* Fe₇Zr₄Si₆ (Im-3m): r2SCAN Zr 4d PDOS at EF (states/eV/Zr atom) 0.32, Fe 3d PDOS at EF (states/eV/Fe atom) 0.67, Si 3p PDOS at EF (states/eV/Si atom) 0.11
* SnTi₃ (Pmmn): r2SCAN Ti 3d PDOS at EF (states/eV/Ti atom) 0.66, Sn 5s PDOS at EF (states/eV/Sn atom) 0.005, Sn 5p PDOS at EF (states/eV/Sn atom) 0.10
* Ga₃CuY₂ (Fmmm): r2SCAN Y 4d PDOS at EF (states/eV/Y atom) 0.81, Cu 3d PDOS at EF (states/eV/Cu atom) 0.13, Ga 4s PDOS at EF (states/eV/Ga atom) 0.011, Ga 4p PDOS at EF (states/eV/Ga atom) 0.29
* ordered SrZnGe₀.₅Si₀.₅ (P-6m2): r2SCAN Sr 4d PDOS at EF (states/eV/Sr atom) 0.27, Zn 3d PDOS at EF (states/eV/Zn atom) 0.004, Ge 4s PDOS at EF (states/eV/Ge atom) 0.001, Ge 4p PDOS at EF (states/eV/Ge atom) 0.14, Si 3p PDOS at EF (states/eV/Si atom) 0.082
* ThTl₉Te₆ (I4/m): r2SCAN+rVV10 Tl 6s PDOS at EF (states/eV/Tl atom) 0.032, Tl 6p PDOS at EF (states/eV/Tl atom) 0.44, Th 6d PDOS at EF (states/eV/Th atom) 1.05, Th 5f PDOS at EF (states/eV/Th atom) 0.23, Te 5s PDOS at EF (states/eV/Te atom) 0.061, Te 5p PDOS at EF (states/eV/Te atom) 0.079
* Ru₂Zr₁₃ (P-1): r2SCAN Zr 4d PDOS at EF (states/eV/Zr atom) 0.96, Ru 4d PDOS at EF (states/eV/Ru atom) 0.40
* In₄Mg₇Sr₃ (C2/m): r2SCAN Sr 4d PDOS at EF (states/eV/Sr atom) 0.64, In 5s PDOS at EF (states/eV/In atom) 0.027, In 5p PDOS at EF (states/eV/In atom) 0.72
* Ge₃AsTe₄ (Imm2): r2SCAN+rVV10 Ge 4s PDOS at EF (states/eV/Ge atom) 0.028, Ge 4p PDOS at EF (states/eV/Ge atom) 0.27, As 4s PDOS at EF (states/eV/As atom) 0.015, As 4p PDOS at EF (states/eV/As atom) 0.92, Te 5s PDOS at EF (states/eV/Te atom) 0.034, Te 5p PDOS at EF (states/eV/Te atom) 0.13